Computed values

zinc blende CdTe (F-43m, no. 216) by PBEsol+D3(BJ) -> unit cell volume 263.8 Å³, number of formula units Z 4, volume per atom 32.97 Å³
BaSbF₇ (P-1, no. 2) by r2SCAN meta-GGA -> unit cell volume 266.9 Å³, number of formula units Z 2
GaAlBi₂ (Aem2, no. 39) by DFT (PBEsol) -> volume of the conventional unit cell (32 atoms) 1020 Å³, volume per atom 31.88 Å³
YScAlN₃ (Imm2, no. 44) by DFT (PBE) -> unit-cell volume 141.2 Å³, number of atoms in the cell 12
Mg3InN3 (P2/m) by r2SCAN meta-GGA -> unit-cell volume (14 atoms) 189.0 Å³
Gd2Mn2O7 (Fd-3m) by r2SCAN meta-GGA -> unit cell volume (88 atoms) 997.0 Å³
CsRb₂K₂Br₅ (C2/m, no. 12) by r2SCAN meta-GGA -> conventional cell volume 1823 Å³, number of formula units Z 4
La2NiZnSe6 (R-3) by PET-OMAD-S (machine-learned potential) -> volume of the unit cell (hexagonal axes, 30 atoms) 652.9 Å³